Task: estimate the r2SCAN meta-GGA result for HfTi$_{2}$Pd$_{9}$ (space group P4/mmm).
Answer: ħω_p 2.06 eV, square root of the mean-square Fermi velocity 2.90 ×10⁵ m/s, electrical resistivity times electron MFP 43.7 ×10⁻¹⁶ Ω m², lowest plasma frequency ω$_{p}$ 1.48 eV, Drude plasma energy (maximum over directions) 2.30 eV and figure of merit ρλ along the optimal transport axis 36.7 ×10⁻¹⁶ Ω m²

Q: What does r2SCAN meta-GGA give for ZrTaC (space group P3m1)?
A: The ħω_p is 3.63 eV, the square root of the mean-square Fermi velocity is 3.77 ×10⁵ m/s, the electrical resistivity times electron MFP is 15.0 ×10⁻¹⁶ Ω m², the lowest plasma frequency ω$_{p}$ is 3.49 eV, the Drude plasma energy (maximum over directions) is 3.70 eV and the figure of merit ρλ along the optimal transport axis is 14.8 ×10⁻¹⁶ Ω m².

Q: What does r2SCAN meta-GGA give for La$_{4}$CoGa (space group C2/c)?
A: The ħω_p is 2.00 eV, the square root of the mean-square Fermi velocity is 2.19 ×10⁵ m/s, the electrical resistivity times electron MFP is 30.3 ×10⁻¹⁶ Ω m², the lowest plasma frequency ω$_{p}$ is 1.85 eV, the Drude plasma energy (maximum over directions) is 2.23 eV and the figure of merit ρλ along the optimal transport axis is 23.4 ×10⁻¹⁶ Ω m².

Q: What does r2SCAN meta-GGA give for Ti$_{2}$NbGa (space group Cmcm)?
A: The ħω_p is 3.12 eV, the square root of the mean-square Fermi velocity is 2.81 ×10⁵ m/s, the electrical resistivity times electron MFP is 15.0 ×10⁻¹⁶ Ω m², the lowest plasma frequency ω$_{p}$ is 3.03 eV, the Drude plasma energy (maximum over directions) is 3.18 eV and the figure of merit ρλ along the optimal transport axis is 14.6 ×10⁻¹⁶ Ω m².

Q: What does r2SCAN meta-GGA give for Ca$_{2}$PtSi$_{2}$ (space group P4/mbm)?
A: The ħω_p is 2.70 eV, the square root of the mean-square Fermi velocity is 3.93 ×10⁵ m/s, the electrical resistivity times electron MFP is 32.1 ×10⁻¹⁶ Ω m², the lowest plasma frequency ω$_{p}$ is 1.76 eV, the Drude plasma energy (maximum over directions) is 3.07 eV and the figure of merit ρλ along the optimal transport axis is 26.3 ×10⁻¹⁶ Ω m².

Q: What does r2SCAN meta-GGA give for Zr$_{4}$RhPd (space group P4/mcc)?
A: The ħω_p is 2.70 eV, the square root of the mean-square Fermi velocity is 2.14 ×10⁵ m/s, the electrical resistivity times electron MFP is 16.4 ×10⁻¹⁶ Ω m², the lowest plasma frequency ω$_{p}$ is 2.59 eV, the Drude plasma energy (maximum over directions) is 2.89 eV and the figure of merit ρλ along the optimal transport axis is 14.7 ×10⁻¹⁶ Ω m².

Task: estimate the r²SCAN+rVV10 result for Y$_{4}$Sb$_{2}$PS (space group P2/m).
Answer: ħω_p 3.64 eV, square root of the mean-square Fermi velocity 7.36 ×10⁵ m/s, electrical resistivity times electron MFP 27.4 ×10⁻¹⁶ Ω m², lowest plasma frequency ω$_{p}$ 3.51 eV, Drude plasma energy (maximum over directions) 3.73 eV and figure of merit ρλ along the optimal transport axis 26.3 ×10⁻¹⁶ Ω m²

Q: What does r2SCAN meta-GGA give for ThRu$_{2}$Ge$_{2}$ (space group I4/mmm)?
A: The ħω_p is 4.34 eV, the square root of the mean-square Fermi velocity is 5.42 ×10⁵ m/s, the electrical resistivity times electron MFP is 15.2 ×10⁻¹⁶ Ω m², the lowest plasma frequency ω$_{p}$ is 3.34 eV, the Drude plasma energy (maximum over directions) is 5.84 eV and the figure of merit ρλ along the optimal transport axis is 9.10 ×10⁻¹⁶ Ω m².

Task: estimate the r2SCAN meta-GGA result for Mg$_{4}$TaNb$_{3}$N$_{8}$ (space group R$\bar{3}$m).
Answer: ħω_p 4.81 eV, square root of the mean-square Fermi velocity 5.60 ×10⁵ m/s, electrical resistivity times electron MFP 12.7 ×10⁻¹⁶ Ω m², lowest plasma frequency ω$_{p}$ 2.50 eV, Drude plasma energy (maximum over directions) 5.62 eV and figure of merit ρλ along the optimal transport axis 9.38 ×10⁻¹⁶ Ω m²

Task: estimate the r2SCAN meta-GGA result for ZnIn2GaSn2 (space group Ibam).
Answer: ħω_p 6.61 eV, square root of the mean-square Fermi velocity 9.87 ×10⁵ m/s, electrical resistivity times electron MFP 11.6 ×10⁻¹⁶ Ω m², lowest plasma frequency ω$_{p}$ 6.24 eV, Drude plasma energy (maximum over directions) 7.03 eV and figure of merit ρλ along the optimal transport axis 10.3 ×10⁻¹⁶ Ω m²

Task: estimate the r²SCAN+rVV10 result for Ba2ScHfSe6 (space group Fm-3m).
Answer: ħω_p 2.31 eV, square root of the mean-square Fermi velocity 4.02 ×10⁵ m/s and electrical resistivity times electron MFP 37.5 ×10⁻¹⁶ Ω m²

Task: estimate the r2SCAN meta-GGA result for CuAu$_{5}$Al$_{4}$ (space group Immm).
Answer: ħω_p 6.57 eV, square root of the mean-square Fermi velocity 11.1 ×10⁵ m/s, electrical resistivity times electron MFP 13.0 ×10⁻¹⁶ Ω m², lowest plasma frequency ω$_{p}$ 5.67 eV, Drude plasma energy (maximum over directions) 7.74 eV and figure of merit ρλ along the optimal transport axis 9.62 ×10⁻¹⁶ Ω m²